DFT results

compound  symmetry  system  functional  remark  formation energy with Fermi level in mid gap [eV]
Cu2SiS3  Cmc21  interstitial H, in the growth that favours it most  r2SCAN with HSE06 band edges  -  1.59
CdS2Zn  P-4m2  cadmium-site indium, defect formation energy minimized over growth conditions  r2SCAN with HSE06 band edges  -  -0.38
InScTe3  Cmc2_1  indium-site tin, defect formation energy minimized over growth conditions  r2SCAN+rVV10 with HSE06 band edges  -  0.48
AgGeP3Si  Cm  phosphorus on the silicon site, defect formation energy minimized over growth conditions  r2SCAN with HSE06 band edges  -  1.18
4H-aluminum nitride  -  nitrogen on the aluminum site, 2a position (0, 0, 0), optimal growth conditions for forming this defect  r2SCAN with HSE06 band edges  further charges may be stable  9.23
CdGa4Sb4Se  R3m  selenium-site fluorine, defect formation energy minimized over growth conditions  r2SCAN+rVV10 with HSE06 band edges  -  1.40
zinc-blende ZnSe  -  zinc self-interstitial, defect formation energy minimized over growth conditions  r2SCAN with HSE06 band edges  further charges may be stable  1.67
polar orthorhombic zirconia  -  oxygen-site nitrogen, 4a position (0.13, 0.43, 0.36), optimal growth conditions for forming this defect  r2SCAN with HSE06 band edges  further charges may be stable  1.55